DFT results

Calculations on Co$_{5}$Ni$_{3}$ in I$\bar{4}$m2, #119 with DFT-r2SCAN yield an electronic density of states at the Fermi level N(E$_{F}$) of 0.73 per eV per atom.
Calculations on Rb$_{12}$NpO$_{7}$ in R$\bar{3}$, #148 with r2SCAN+rVV10 yield an electronic density of states at the Fermi level N(E$_{F}$) of 0.095 per eV per atom.
With DFT-r2SCAN, we obtain for LaPd$_{2}$Al$_{2}$ in P4/nmm, #129 an electronic density of states at the Fermi level N(E$_{F}$) of 0.71 per eV per atom.
Calculations on SrPdSnSi$_{2}$ in I4mm, #107 with DFT-r2SCAN yield an electronic density of states at the Fermi level N(E$_{F}$) of 0.34 per eV per atom.
With DFT-r2SCAN, we obtain for Mg$_{3}$RhCu$_{2}$In$_{3}$ in P$\bar{6}$2m, #189 an electronic density of states at the Fermi level N(E$_{F}$) of 0.32 per eV per atom.
With r2SCAN+rVV10, we obtain for KPdSb2 in R3m an electronic density of states at the Fermi level N(E$_{F}$) of 0.27 per eV per atom.
Calculations on Y$_{2}$NiZn$_{5}$ in Cmcm, #63 with DFT-r2SCAN yield an electronic density of states at the Fermi level N(E$_{F}$) of 0.47 per eV per atom.
With DFT-r2SCAN, we obtain for Y$_{2}$Cu$_{3}$Ga in Imm2, #44 an electronic density of states at the Fermi level N(E$_{F}$) of 0.73 per eV per atom.